When D03 CoFe₃ (space group Fm-3m, no. 225) is calculated with G0W0@PBEsol, the excited-electron lifetime at 2 eV from one-shot GW on top of PBEsol is 4.2 fs, the electron inelastic mean free path at 2 eV (G0W0 on top of PBEsol) is 1.1 nm, the electron inelastic mean free path at 5 eV (G0W0 on top of PBEsol) is 1.1 nm, the hole lifetime at 2 eV (G0W0 on PBEsol) is 4.3 fs, the hot-hole inelastic scattering length at 2 eV by G0W0 starting from PBEsol is 0.9 nm and the ratio of majority-spin to minority-spin electron inelastic mean free paths at 2 eV (G0W0 on PBEsol) is 23.5. When Nb3Co5B2 (space group P4/mbm) is calculated with r2SCAN+SOC, the spin magnetization is 0.60 T. We ran DSH+SOC on tetragonal Ag₄Br₅Na (space group I4/mmm, no. 139) (in the NaAg₄Cl₅ lattice) and found that its theoretical E_gap is 3.2 eV. We ran MACE-MPA-0 (machine-learned potential) on orthorhombic Cl₂LiO₄Sb₃ (space group Amm2, no. 38) and found that its isotropic shear modulus μ (Hill approximation) is 14.76 GPa, its E_Hill is 39.07 GPa, its ν_VRH is 0.323, its polycrystalline P-wave velocity is 3.398 km s⁻¹, its transverse sound velocity vt of the polycrystalline aggregate is 1.736 km s⁻¹ and its ΘD (elastic) is 224.4 K. When layered LiO₂Rh is calculated with AFQMC on cohesion (with the RPA's size correction), the auxiliary-field QMC cohesive energy E_coh is 4.67 eV/atom and the correlation share of E_coh is 53 %. We ran r2SCAN meta-GGA on orthorhombic Co₂RhSi₂Y (space group Imma, no. 74) and found that its rhodium electric field gradient (Vzz) is 5.70 ×10²¹ V/m², its asymmetry parameter of the electric field gradient at Rh is 0.42, its silicon electric field gradient (Vzz) is -3.12 ×10²¹ V/m² and its asymmetry parameter of the electric field gradient at Si is 0.66. When Mg_Pr in monoclinic Ho₃PrS₆ (space group P2₁/m, no. 11) (in the growth environment that most promotes this defect) is calculated with r2SCAN with HSE06 band edges, the formation energy with the Fermi level at midgap is 1.15 eV. When trigonal CrLaO₆Te (space group P-31c, no. 163) is calculated with r2SCAN+U shifted to the HSE06 gap, the long-wavelength limit of the optical refractive index n∞ is 1.93, the high-frequency dielectric constant ε∞ is 3.73, the 589 nm refractive index is 1.97, the static electronic birefringence is 0.053, the optical birefringence at 589 nm is 0.060 and the Abbe value is 39.